Simulation summary

Q: What does r2SCAN meta-GGA give for LaIr3Al2 (P6/mmm, no. 191)?
A: The resistivity times mean free path along worst axis is 23.5 ×10⁻¹⁶ Ω m².

Q: What does r2SCAN meta-GGA give for BaVO3Cl (Pnma)?
A: The hole mass (along b) is 1.3 m_e and the hole mass (along c) is 16 m_e.

Q: What does r2SCAN+D3(BJ) give for K2ScInO4 (P2/m, no. 10) (remark: doubtful)?
A: The hole mass (harmonic mean over directions) is 1.292 m_e.

Task: estimate the r2SCAN meta-GGA result for the point defect Sn_Zn (site 2 of 2) in CdHg2Zn2Te5 (P1, no. 1) (substituted fraction x = 1/6).
Answer: calculated gap between filled and empty levels 0.117 eV

Q: What does r2SCAN meta-GGA give for Ca4SnAs (P4/mmm, no. 123)?
A: The field gradient Vzz (As) is -1.05 ×10²¹ V/m², the field gradient's asymmetry (As) is 0.00, the quadrupole coupling size (As) is 7.86 MHz and the highest NQR line (As) is 3.93 MHz.

Task: estimate the r2SCAN meta-GGA result for ZnBeGe2N4 (I-4, no. 82).
Answer: highest polar longitudinal frequency 863 cm-1

Q: What does HSE06 hybrid DFT give for the (311) Pb7SnTe8 surface (Fm-3m, no. 225) (outermost layer half a plane of Pb, subsurface 4 Te, from the bulk band edges)?
A: The surface ionization energy is 4.3 eV.

Task: estimate the HSE06 hybrid DFT result for α-TeO2.
Answer: static dielectric constant 19
Experiment gives it a static permittivity of 23.4 (single crystal, 298 K).

Q: What does SCAN give for MgBi2HfO6 (R3) (remark: doubtful)?
A: The hole mass (harmonic mean over directions) is 1.985 m_e.

Task: estimate the r2SCAN meta-GGA result for RhPt2Cu8 (C2/m, no. 12).
Answer: lattice constant a 13.17 Å, lattice constant b 3.747 Å, lattice constant c 5.760 Å, density 12.11 g/cm³, mean distance to the nearest neighbour 2.536 Å and β of the conventional cell 104.9 °

Q: What does HSE06 hybrid DFT give for Ba4MgSbO8 (Cmmm, no. 65)?
A: The calculated gap of one spin is 5.13 eV.

Q: What does r2SCAN meta-GGA give for Ba8Au2In3 (Cmmm, no. 65)?
A: The states at Fermi level with spin-orbit coupling is 0.93 per eV per atom.

Task: estimate the HSE06 hybrid DFT result for K2CoSiO4 (Pca2_1, no. 29).
Answer: calculated least direct gap 4.42 eV

Task: estimate the r2SCAN meta-GGA result for CaNi (Pnma, no. 62).
Answer: permittivity at 633 nm (ε1) -0.76 and permittivity at 633 nm (ε2) 15

Q: What does r2SCAN+U give for Ba3Cr2O6 (R-3c, no. 167)?
A: The shear modulus is 53.2 GPa, the Young's modulus is 138 GPa, the Poisson ratio is 0.30, the density is 6.26 g/cm³, the hydrostatic bulk modulus is 114 GPa and the universal anisotropy index is 0.63.

Q: What does r2SCAN meta-GGA give for Ca4InO5 (I4/m, no. 87) (remark: has imaginary modes; may be too low, without LO-TO splitting)?
A: The highest phonon frequency is 475 cm-1.

Q: What does r2SCAN meta-GGA give for K2Zn(SO4)2·6H2O (P21/c)?
A: The quadrupole coupling size (Zn) is 11.9 MHz, the highest NQR line (Zn) is 3.53 MHz, the field gradient Vzz (S) is -0.73 ×10²¹ V/m², the field gradient's asymmetry (S) is 0.48, the quadrupole coupling size (S) is 1.22 MHz and the highest NQR line (S) is 0.634 MHz.

Q: What does r2SCAN with spin–orbit coupling give for electrons in SrH2 (P63/mmc)?
A: The Seebeck coefficient at 300 K (doping 1e+18 per cm³) is -508 μV/K, the Seebeck coefficient at 300 K (doping 1e+19 per cm³) is -312 μV/K, the Seebeck coefficient at 300 K (doping 1e+20 per cm³) is -135 μV/K and the Seebeck coefficient at 300 K (doping 1e+21 per cm³) is -35 μV/K.

Q: What does r2SCAN+rVV10 give for Li2SrZrCl8 (P-1)?
A: The formation energy is -2.3 eV per atom.

Task: estimate the r2SCAN meta-GGA result for TiGaB (P-6m2) (-1% biaxial strain in the (0001) plane).
Answer: volume 12 Å³ per atom

Task: estimate the r2SCAN+U result for MnIn2F8 (C2/m) (at 300 K).
Answer: median speed (heat carriers along the best direction) 2.1 km/s and median lifetime (heat carriers along the best direction) 2.8 ps

Q: What does r2SCAN meta-GGA give for ScMgAu2Si2 (P-6m2, no. 187)?
A: The bulk modulus is 112 GPa.

Task: estimate the HSE06 hybrid DFT result for the point defect V_O^0 (site 2 of 3) in BaGeAs2O8 (C2/m, no. 12) (36-atom supercell, referenced to the pure elements) (remark: doubtful: two programs disagree under PBEsol).
Answer: formation energy 2.2 eV

Task: estimate the r2SCAN meta-GGA result for Mg2IrZn3 (R-3m, no. 166).
Answer: wavelength (dip in reflectance) 400 nm and reflectance (dip in reflectance) 48 %

Task: estimate the DFT (PBEsol) result for HgZn3SeTeS2 (Pmm2).
Answer: transverse speed of sound in a polycrystal 2.002 km/s and elastic Debye temperature 233.9 K

Task: estimate the r2SCAN+rVV10 result for CsNa2TlCl6 (R3).
Answer: energy above hull 52 meV/atom, cohesive energy 3.03 eV/atom, density 3.51 g/cm³ and formation energy with spin-orbit coupling -1.692 eV/atom

Task: estimate the Boltzmann equation in PET-MAD, on a structure that the potential relaxed and DFT didn't result for OsS2 (Pa-3) (temperature: 300).
Answer: share of the lattice thermal conductivity that is tunnelling between modes at 300 K by the Boltzmann equation in a learned potential 0.71 %, share of the heat-carrying phonons' scattering that is by four-phonon collisions at 300 K by the Boltzmann equation in a learned potential 7.6 %, free path beyond which half of the heat is carried at 300 K by the Boltzmann equation in a learned potential 94.4 nm, lattice thermal conductivity along a at 300 K by the Boltzmann equation in a learned potential 30.80 W/(m K), lattice thermal conductivity along b at 300 K by the Boltzmann equation in a learned potential 30.80 W/(m K) and lattice thermal conductivity along c at 300 K by the Boltzmann equation in a learned potential 30.80 W/(m K)

Task: estimate the r2SCAN meta-GGA result for Fe3ZnC (R-3m, no. 166).
Answer: volume 11 Å³ per atom

Q: What does r2SCAN meta-GGA give for CaPdGaSn (R3m, no. 160)?
A: The formation energy is -0.7 eV per atom.

Task: estimate the HSE06 hybrid DFT result for KIn3Cr2O8(OH)6 (R-3m, no. 166).
Answer: calculated least direct gap 4.07 eV and calculated band gap with spin-orbit coupling 4.06 eV

Task: estimate the r2SCAN meta-GGA result for Pd8Ga2Bi (C2/m, no. 12).
Answer: states at the Fermi level per eV per atom of its element (Pd 4d) 0.31, states at the Fermi level per eV per atom of its element (Ga 4s) 0.080, states at the Fermi level per eV per atom of its element (Ga 4p) 0.37, states at the Fermi level per eV per atom of its element (Bi 6s) 0.093 and states at the Fermi level per eV per atom of its element (Bi 6p) 0.45

Task: estimate the r2SCAN+rVV10 result for Au2P2Se6 (C2/m, no. 12).
Answer: bulk modulus 25 GPa